Computed values

trigonal Tc2ScO8Cl (P-3m1) | r2SCAN shifted to the HSE06 gap | static refractive index n(0): 2.16 | electronic part of the relative permittivity (εel): 4.68 | real part of the complex refractive index at 589 nm: 2.28 | long-wavelength birefringence: 0.012 | 589 nm birefringence: 0.017 | Abbe number: 12
rhombohedral LaRb2CsI6 (R3) | PET-MAD-S 1.6+D3(BJ) (machine-learned potential) | lowest Γ-point phonon frequency excluding acoustic modes (imaginary reported as negative): 24.39 cm⁻¹